B₂NSb (P3m1) / LDA / unit cell volume (Z = 1) 45.62 Å³
GeSb₃S₆ (Cmc2₁) / r2SCAN+rVV10 / unit cell volume 948.4 Å³ / number of formula units Z 4 / volume per atom 23.71 Å³
Cu₄FeSi₂S₇ (C2) / PBEsol (remark: not the ground state) / conventional cell volume 479.7 Å³ / number of formula units Z 2 / volume per atom 17.13 Å³
Ta3W2Cu (P4/mmm) / r2SCAN+D3(BJ)-ATM / unit cell volume (Z = 1) 96.68 Å³ / volume per atom 16.11 Å³
Ba3Zr2S7 (P42/mnm) / r2SCAN+rVV10 / cell volume V (48 atoms) 1276 Å³
intermetallic CoPd (R-3m) / PBE / cell volume V (hexagonal axes) 80.25 Å³ / number of atoms in the cell 6
TaNbO3Cl4 (P1) / r2SCAN+D4 / cell volume 199.2 Å³ / number of atoms in the cell 9 / volume per atom 22.13 Å³
Nb₃S₄ (niobium sulfide) (Pnnm) / r2SCAN+rVV10 / unit cell volume (14 atoms) 245.0 Å³
hexagonal GaTe / rVV10 / unit cell volume 251.0 Å³ / number of atoms in the cell 8
wurtzite-stannite Cu₂ZnGeS₄ (Pmn2₁) / r²SCAN / cell volume V (16 atoms) 296.5 Å³ / volume per atom 18.53 Å³
wurtzite InSb (P63mc) / PBEsol / unit cell volume 138.6 Å³ / number of formula units Z 2
CaAgP (P63/mmc) / rev-vdW-DF2 / unit-cell volume (Z = 2) 123.6 Å³
TcCuF₆ (technetium copper fluoride) (R-3) / PBEsol / unit cell volume (hexagonal axes, 24 atoms) 297.7 Å³ / volume per atom 12.41 Å³
YGe₂NbO₈ (I-4) / r²SCAN / unit-cell volume (24 atoms) 254.7 Å³ / volume per atom 10.61 Å³
Ca₂GaON (P4/nmm) / r²SCAN / conventional cell volume (Z = 2) 149.8 Å³
LN-type ZnSnO₃ / LDA / conventional cell volume (hexagonal axes) 331.0 Å³ / number of formula units Z 6
NbCoC (niobium cobalt carbide) (P4/mmm) / r²SCAN / cell volume (Z = 1) 35.79 Å³
In₄P₃Sb (Pmm2) / GFN1-xTB (tight binding) / conventional cell volume 225.4 Å³ / number of formula units Z 1
TaTi₂InB (tantalum titanium indium boride) (P4/mmm) / TM / unit cell volume (5 atoms) 80.57 Å³
TiSnO₃ (titanium tin oxide) (P6₃22) / r2SCAN+rVV10 / unit cell volume 303.0 Å³ / number of atoms in the cell 20 / volume per atom 15.15 Å³
intermetallic BaPdZnGa (R3m) / r2SCAN+SOC / cell volume V (hexagonal axes) 295.0 Å³ / number of atoms in the cell 12
intermetallic TaW₂Nb₂ (I4/mmm) / PBE / unit cell volume (Z = 2) 172.2 Å³
Cu₂ZnTiS₂Se₂ (Fmm2) / PET-MAD-S 1.6 (machine-learned potential) / volume of the unit cell (Z = 4) 649.5 Å³ / volume per atom 20.30 Å³
TiSi (titanium silicide) (P4/mmm) / r²SCAN / unit cell volume (2 atoms) 28.54 Å³
CdHgZn₄Se₂Te₄ (C2) / MACE-MPA-0 (machine-learned potential) / unit cell volume (24 atoms) 719.0 Å³
intermetallic NiCd₃ (Pm-3m) / r²SCAN / cell volume (4 atoms) 70.47 Å³ / volume per atom 17.62 Å³
CuAu-ordered AlGaAs2 (P-4m2) / PBEsol / unit-cell volume 91.99 Å³ / number of formula units Z 1 / volume per atom 23.00 Å³
HfZr₂S₆ (hafnium zirconium sulfide) (P-3m1) / PET-MAD-S 1.6 (machine-learned potential) / volume of the conventional unit cell (Z = 1) 174.2 Å³ / volume per atom 19.36 Å³
LuAgCu₄S₄ (lutetium silver copper sulfide) (P2/m) / HSE06 / volume of the unit cell (10 atoms) 168.7 Å³
In5GaAl2As6Sb2 (Pm) / PET-MAD-S 1.6 (machine-learned potential) / volume of the unit cell 443.8 Å³ / number of formula units Z 1
Au₂CdSnTe₄ (gold cadmium tin telluride) (I-42m) / PBEsol / cell volume 519.7 Å³ / number of formula units Z 2
intermetallic LuMgCd (P6₃/mmc) / r²SCAN / cell volume (Z = 2) 141.7 Å³